DFT results

Calculations on Ag2Mg2TeO6 (#12) (at 600 K) with r2SCAN yield a κ_lat (a axis) of 4.4 W/mK, a phonon thermal conductivity along b of 4.1 W/mK and a c-axis lattice thermal conductivity of 7.5 W/mK. Calculations on LaZnAsO (R-3m) (at 300 K) with r2SCAN yield a κL of 6.9 W/mK, a phonon thermal conductivity of the isotopically pure crystal of 7.0 W/mK, a lattice thermal conductivity including grain-boundary scattering (100 nm grains) of 4.0 W/mK, a phonon thermal diffusivity of 3.5 mm²/s, a CV of 1.95 MJ/(m³ K) and an anharmonic linewidth/frequency (heat-capacity-weighted, %) of 2.1. Calculations on Al3AsTe3 (#8) (at 300 K) with r2SCAN+rVV10 yield a κL of 7.8 W/mK, a phonon thermal conductivity of the isotopically pure crystal of 8.2 W/mK, a lattice thermal conductivity including grain-boundary scattering (100 nm grains) of 4.8 W/mK, a phonon thermal diffusivity of 5.9 mm²/s, a CV of 1.32 MJ/(m³ K) and an anharmonic linewidth/frequency (heat-capacity-weighted, %) of 0.59. Calculations on La3VO6 (#36) (at 600 K) with r2SCAN+U yield a κL of 1.6 W/mK, a phonon thermal conductivity of the isotopically pure crystal of 1.6 W/mK, a lattice thermal conductivity including grain-boundary scattering (100 nm grains) of 1.4 W/mK, a phonon thermal diffusivity of 0.66 mm²/s, a CV of 2.47 MJ/(m³ K) and an anharmonic linewidth/frequency (heat-capacity-weighted, %) of 6.5. Calculations on Sr2CaMgSe4 (#10) (at 600 K) with r2SCAN+rVV10 yield a κ_lat (a axis) of 1.6 W/mK, a phonon thermal conductivity along b of 1.5 W/mK and a c-axis lattice thermal conductivity of 1.4 W/mK. Calculations on Zn3MnSe4 (I-42m) (at 600 K) with r2SCAN yield a κL of 5.6 W/mK, a phonon thermal conductivity of the isotopically pure crystal of 5.7 W/mK, a lattice thermal conductivity including grain-boundary scattering (100 nm grains) of 3.3 W/mK, a phonon thermal diffusivity of 3.2 mm²/s, a CV of 1.75 MJ/(m³ K) and an anharmonic linewidth/frequency (heat-capacity-weighted, %) of 2.9. With r2SCAN+rVV10, we obtain for InGa2As3 (#9) (at 300 K) a κL of 17 W/mK, a phonon thermal conductivity of the isotopically pure crystal of 17 W/mK, a lattice thermal conductivity including grain-boundary scattering (100 nm grains) of 6.4 W/mK, a phonon thermal diffusivity of 11 mm²/s, a CV of 1.60 MJ/(m³ K) and an anharmonic linewidth/frequency (heat-capacity-weighted, %) of 0.71. With r2SCAN, we obtain for GeSi (#51) (at 300 K) a κ_lat (a axis) of 78 W/mK, a phonon thermal conductivity along b of 67 W/mK and a c-axis lattice thermal conductivity of 53 W/mK. Calculations on MgInF5 (C2/c) (at 300 K) with r2SCAN yield a κ_lat (a axis) of 3.9 W/mK, a phonon thermal conductivity along b of 2.3 W/mK and a c-axis lattice thermal conductivity of 2.6 W/mK. With r2SCAN, we obtain for ScNbPd2Sn2 (#31) (at 600 K) a κL of 5.0 W/mK, a phonon thermal conductivity of the isotopically pure crystal of 5.1 W/mK, a lattice thermal conductivity including grain-boundary scattering (100 nm grains) of 3.2 W/mK, a phonon thermal diffusivity of 2.5 mm²/s, a CV of 1.98 MJ/(m³ K) and an anharmonic linewidth/frequency (heat-capacity-weighted, %) of 1.2.